Computed values

We ran PET-OMAD-S (machine-learned potential) on Pd5PtGe3 in Amm2 and found that its unit cell volume (18 atoms) is 265.5 Å³ and its volume per atom is 14.75 Å³.

We ran r2SCAN on V8O in I4/mmm and found that its volume of the unit cell (Z = 2) is 225.0 Å³.

We ran r2SCAN+rVV10 on WZrS2Se2 in P3m1 and found that its volume of the conventional unit cell is 131.4 Å³, its number of atoms in the cell is 6 and its volume per atom is 21.90 Å³.

When Sr11AlSb9 in Iba2 is calculated with r2SCAN+rVV10, the unit cell volume (Z = 4) is 2842 Å³ and the volume per atom is 33.83 Å³.

When Ca2ScBiO6 in Fm-3m is calculated with PBEsol, the unit cell volume is 541.6 Å³ and the number of atoms in the cell is 40.

When W3Pt in Pm-3n is calculated with PBEsol, the unit-cell volume is 124.2 Å³ and the number of atoms in the cell is 8.

When La2GeBr2 in R-3m is calculated with r2SCAN+rVV10, the unit cell volume (hexagonal axes, Z = 3) is 501.0 Å³.

We ran r2SCAN on InGaSe2 in I222 and found that its volume of the conventional unit cell is 417.8 Å³ and its number of atoms in the cell is 16.

When Nb4InGaC2 in P-6m2 is calculated with PBEsol, the conventional cell volume (8 atoms) is 118.2 Å³.

We ran PBEsol on FeCo2Ni in P2/m and found that its unit cell volume (4 atoms) is 42.32 Å³.

When CsCl-type AlCo is calculated with r2SCAN, the unit cell volume (2 atoms) is 22.46 Å³.

We ran PBEsol on TlRhF6 in R-3 and found that its volume of the conventional unit cell (hexagonal axes) is 329.5 Å³ and its number of atoms in the cell is 24.